Within r2SCAN+U, the (110) surface of Co2(OH)3Cl (space group C2/m) (ending in half a plane of Co over H) is found to have a sphere-integrated magnetic moment of the topmost cobalt atoms of 2.47 μB.
AlGa₃BP₅ (space group R3m, #160) was studied in r2SCAN meta-GGA, where its formation energy per atom equals -0.39 eV per atom.
Within DFT (PBEsol), Cu₄Zn₄As₃P (space group I4mm, #107) is found to have a min. optical phonon freq. at Γ (imag. as negative) of 30.15 1/cm.
the tin zinc selenide SnZn₄Se₅ (space group I-4, #82) was studied in DFT (PBEsol), where its min. optical phonon freq. at Γ (imag. as negative) equals 48.73 1/cm, its one-third of the trace of the high-frequency dielectric tensor equals 8.652 and its long-wavelength index of refraction (isotropic average) equals 2.942.
Within r2SCAN+rVV10, C₁₂H₁₉Cl₂N₃OPd (space group P-1, #2) is found to have a mean Bader atomic volume of nitrogen of 13.1 Å³, a mean Bader atomic volume of hydrogen of 6.2 Å³, a mean Bader atomic volume of palladium of 18.7 Å³, a mean Bader atomic volume of carbon of 8.7 Å³, a mean Bader atomic volume of oxygen of 16.1 Å³ and a mean Bader atomic volume of chlorine of 32.5 Å³.
C₄O₂SCl₄ (space group C2/c, #15) was studied in r2SCAN+rVV10, where its c-axis hole effective mass equals 2.6 mₑ, its effective mass of holes in the b direction equals 7.7 mₑ and its mh* normal to the bc plane equals 47 mₑ.
the rubidium terbium oxide RbTbO₂ (space group R-3m, #166) was studied in r2SCAN meta-GGA, where its closest Tb–O contact distance equals 2.33 angstrom and its closest Rb–O contact distance equals 2.92 angstrom.
FePt₆Pd intermetallic (space group P4/mmm, #123) was studied in SCAN (remark: doubtful: it includes the strain energy of another functional's geometry), where its formation energy per atom equals -0.24 eV per atom.
the neodymium cobalt nitride Nd₂CoN₃ (space group Immm, #71) was studied in r2SCAN meta-GGA, where its ρ_calc equals 7.73 g/cm³, its formation energy with respect to competing phases equals -14 meV per atom and its density of states at the Fermi energy equals 0.21 per eV per atom.
Within r2SCAN+rVV10, InGeAsS (space group P3m1, #156) is found to have a mean Bader atomic volume of indium of 21.1 Å³, a mean Bader atomic volume of germanium of 22.1 Å³, a mean Bader atomic volume of arsenic of 28.7 Å³ and a mean Bader atomic volume of sulfur of 29.1 Å³.
A nitrogen-on-sulfur substitution in Bi₂Sr₂O₂S₃ (space group C2/m, #12) (Wyckoff position 4i (0.37, 0, 0.29)) was studied in r2SCAN with HSE06 band edges, where its emission bandwidth at 300 K for electron capture by a center of charge 0 equals 0.46 eV.
Within HSE06 hybrid DFT, AcFePuO6 (space group P312) is found to have a maximum absolute site-projected moment within Fe spheres of 4.03 μB and a maximum absolute site-projected moment within Pu spheres of 2.15 μB.
Within HSE06 hybrid DFT, a fluorine-on-oxygen substitution paired with a fluorine-on-oxygen substitution in wurtzite beryllium oxide (space group P6₃mc, #186) is found to have a metastable E(2+/+) - E_VBM of 6.90 eV, a metastable E_CBM - E(2+/+) of 2.67 eV, a metastable E(+/0) - E_VBM of 6.56 eV, a metastable donor ionization energy (+/0) of 3.02 eV, a metastable acceptor ionization energy (0/−) of 8.22 eV and a metastable E_CBM - E(0/−) of 1.36 eV.
Within r2SCAN meta-GGA, CaIrZnGe (space group R3m) is found to have a color coordinate L* of 78, a color coordinate a* of 3, a CIELAB b* of 3 and a chroma C* of 4.
K4ZnP2 (space group R-3m) was studied in r2SCAN+rVV10, where its one-dimensional rms displacement of K atoms at 0 K equals 0.070 angstrom, its one-dimensional rms displacement of Zn atoms at 0 K equals 0.053 angstrom and its one-dimensional rms displacement of P atoms at 0 K equals 0.064 angstrom.
Se vacancy in Re6Se7I4 (space group R3c) (site 18b at 0.07 0.37 0.17, in equilibrium with the phases into which the crystal would decompose) was studied in r2SCAN+rVV10 with HSE06 band edges, where its formation energy in the +2 charge state with the Fermi level at the valence band maximum equals 1.92 eV, its formation energy in the +1 charge state with the Fermi level at the valence band maximum equals 1.50 eV, its formation energy in the 0 charge state with the Fermi level at the valence band maximum equals 1.78 eV and its formation energy in the -1 charge state with the Fermi level at the valence band maximum equals 3.92 eV.